| formula | symmetry | system | theory | result |
|---|---|---|---|---|
| high-pressure clinoenstatite (MgSiO3) | C2/c | -2.25% biaxial strain in the (001) plane | PET-OMat-S (machine-learned potential) | lowest optical-branch frequency at the BZ center (negative for an imaginary mode) 163.8 cm⁻¹ |
| GaAl3As2PSb | Pm | - | r2SCAN meta-GGA | avg. distance from Al to its 4 NNs 2.493 angstrom |